Simulation summary

Sr₂TeSe [R3̄m] was studied in r2SCAN+rVV10, where its average volume per atom equals 33.6 Å3/atom.
MnSbO₄ [Cmmm] was studied in r2SCAN+U+rVV10 shifted to the HSE06 gap, where its n∞ equals 2.05, its high-frequency relative permittivity equals 4.19, its refractive index at a wavelength of 589 nm equals 2.10, its static electronic birefringence equals 0.260, its birefringence Δn at 589 nm equals 0.277 and its Abbe number Vd equals 23.
Within r2SCAN+SOC, electrons in MgSn2O3 [Pnma] is found to have a Seebeck coefficient at 900 K and a carrier concentration of 1e+18 cm⁻³ of -620 μV K⁻¹, a Seebeck coefficient at 900 K and a carrier concentration of 1e+19 cm⁻³ of -425 μV K⁻¹, a Seebeck coefficient at 900 K and a carrier concentration of 1e+20 cm⁻³ of -241 μV K⁻¹ and a Seebeck coefficient at 900 K and a carrier concentration of 1e+21 cm⁻³ of -110 μV K⁻¹.
Within r2SCAN, Hf4PtAl [I422] is found to have an absorption cross section per unit volume of a small sphere in water from 400 to 700 nm of 18 μm²/μm³ and an absorption cross section per unit volume of a small sphere in water from 700 to 1350 nm of 4.2 μm²/μm³.
Y₂Ni₃Cu [P6₃/mmc] was studied in r2SCAN, where its (ρλ)_max (worst transport axis) equals 23.7 ×10⁻¹⁶ Ω m².
Ca vacancy in CaGa2S4 [Fddd] (site 8b at 0.12 0.12 0.62, in the growth that favours it most) was studied in r2SCAN with HSE06 band edges (remark: further charges may be stable), where its defect formation energy of the +3 charge state for EF at the valence band edge equals 1.20 eV, its defect formation energy of the +2 charge state for EF at the valence band edge equals 0.97 eV, its defect formation energy of the +1 charge state for EF at the valence band edge equals 2.12 eV, its defect formation energy of the 0 charge state for EF at the valence band edge equals 2.26 eV and its defect formation energy of the -2 charge state for EF at the valence band edge equals 4.31 eV.
Within r2SCAN, NaHg₃ [P6₃/mmc] is found to have a bulk modulus K of 26 GPa.
SbN₂F₅ [Immm] was studied in HSE06, where its calculated direct band gap equals 6.72 eV, its bandgap calculated with spin–orbit coupling (SOC) equals 6.51 eV and its calculated smallest same-k valence-to-conduction gap with SOC equals 6.73 eV.
SrMg₃₀NiO₃₂ [P4/mmm] was studied in r2SCAN+U, where its spontaneous magnetization equals 0.038 T.
Within r2SCAN+rVV10, Pb2PdBr6 [P21/c] is found to have a calculated direct band gap of 1.43 eV and a bandgap calculated with spin–orbit coupling (SOC) of 1.31 eV.
1L-PtTeSe/1L-MoTe₂ was studied in r2SCAN+rVV10, where its binding energy per unit area equals 16.71 meV/Å^2, its van der Waals gap equals 3.572 angstrom and its interfacial dipole shift equals 0.322 eV.
Within r2SCAN+rVV10, Ta₁₄W₆AsS₃₉ [Pm] is found to have a bulk modulus K of 56 GPa.
O on S's site in AgAlP2S6 [Fdd2] (site 16b at 0.03 0.27 0.66, in the growth that favours it most) was studied in r2SCAN with HSE06 band edges (remark: further charges may be stable), where its defect formation enthalpy with the Fermi energy at midgap equals 0.71 eV.
Within r2SCAN+U shifted to the HSE06 gap, Sr₆MnIn(BO₃)₆ [P1̄] is found to have a n∞ of 1.75, a high-frequency relative permittivity of 3.05, a refractive index at a wavelength of 589 nm of 1.77, a static electronic birefringence of 0.063, a birefringence Δn at 589 nm of 0.077 and an Abbe number Vd of 42.
A P-for-C substitution in 24R-silicon carbide (3a site, fractional coordinates 0, 0, 0.11, growth limit where the defect forms most readily) was studied in r2SCAN with HSE06 band edges, where its defect formation enthalpy with the Fermi energy at midgap equals 1.23 eV.
Within r2SCAN+rVV10, Sr₃Pa₂MgP₆ [C2/m] is found to have a calculated direct band gap of 1.23 eV and a bandgap calculated with spin–orbit coupling (SOC) of 1.15 eV.
G-phase Ta₆Fe₁₆Si₇ was studied in r2SCAN, where its average volume per atom equals 12.5 Å3/atom.
Within r2SCAN, Ca2InSbO6 [C2/m] is found to have a shear modulus of 69.4 GPa, an elastic modulus of 182 GPa, a Poisson ratio (ν) of 0.31, a mass per unit volume of 5.42 g/cm³, an inverse volume compressibility of 158 GPa and an elastic anisotropy index Aᵁ of 0.35.
Within r2SCAN+rVV10, KEuBr₃ [R3̄] is found to have an average volume per atom of 37.5 Å3/atom.
K₃Au₃P₂ [R3̄m] was studied in GAM (remark: doubtful), where its electron band mass equals 0.37 m_0.
Within HISS, HfNbS₄ [P3̄m1] (+2.4% uniaxial strain parallel to [11̄00]) is found to have a calculated VBM–CBM gap of 0.00 eV.
Bi₂SiSe₅ [Cmc2₁] was studied in r2SCAN+rVV10, where its ΔHf equals -0.29 eV atom⁻¹.
LaMg₂GaN [Cmcm] was studied in r2SCAN, where its absorptive part of the interband relative permittivity at 0.5 eV equals 12, its absorptive part of the interband relative permittivity at 0.75 eV equals 15, its absorptive part of the interband relative permittivity at 1 eV equals 15, its absorptive part of the interband relative permittivity at 1.25 eV equals 12, its absorptive part of the interband relative permittivity at 1.5 eV equals 19 and its absorptive part of the interband relative permittivity at 2 eV equals 14.
Within r2SCAN+rVV10, Cs₂TaBr₄F₂ [C2/m] is found to have a calculated direct band gap of 1.52 eV and a bandgap calculated with spin–orbit coupling (SOC) of 1.44 eV.
LaMg₂Au₂Ge₂ [R3̄m] was studied in r2SCAN, where its principal component of the electric field gradient at the lanthanum site equals 4.36 ×10²¹ V/m², its La-site field-gradient asymmetry parameter equals 0.00, its magnitude of the La quadrupole coupling constant equals 21.7 MHz, its highest La NQR frequency equals 4.65 MHz, its principal component of the electric field gradient at the magnesium site equals 1.08 ×10²¹ V/m² and its Mg-site field-gradient asymmetry parameter equals 0.00.
the InGaAs (68.75% In)/In₀.₇₅Ga₀.₂₅As₀.₈₁₂₅P₀.₁₈₇₅ heterojunction, coherently strained to (001)-oriented InP was studied in HSE06+SOC, where its conduction band offset ΔEc (positive if lower in the first layer) equals 0.072 eV, its valence band offset ΔEv (positive if lower in the second layer) equals 0.080 eV, its calculated bandgap of the first layer equals 0.477 eV and its calculated bandgap of the second layer equals 0.630 eV.
Cu₂Ga₂STe₃ [C2] was studied in r2SCAN, where its harmonic mean of the directional hole effective masses equals 0.243 m_0 and its ω_max(Γ) of the simulation cell equals 300.8 cm^-1.
Within r2SCAN, BaPd(PO4)2 [C2/m] (at 300 K) is found to have a median group speed of heat-conducting phonon modes of 2.7 km/s.
Ag₄AuIn [Cmmm] was studied in r2SCAN, where its intensity reflection coefficient at 450 nm equals 72 %, its intensity reflection coefficient at 550 nm equals 78 %, its intensity reflection coefficient at 633 nm equals 85 % and its intensity reflection coefficient at 650 nm equals 86 %.
Within HSE06, AlAu [Cm] is found to have a density of electronic states g(E) within roughly 0.2 eV on either side of the Fermi level of 0.215 states/eV per atom.
Within a dielectric-dependent hybrid+SOC, the PbZr₀.₂₅Ge₀.₇₅O₃/PbTiO₃ heterojunction, coherently strained to (001)-oriented GdScO₃ is found to have a valence band offset ΔEv (positive if lower in the second layer) of -0.342 eV, a calculated bandgap of the first layer of 3.133 eV and a calculated bandgap of the second layer of 2.424 eV.
magnesium orthovanadate [R3̄m] was studied in HSE06, where its calculated direct band gap equals 5.00 eV and its bandgap calculated with spin–orbit coupling (SOC) equals 4.98 eV. When Mg3V2O8 (Cmce) is measured, the optical gap is 3.85 eV (fundamental absorption boundary, optical absorption).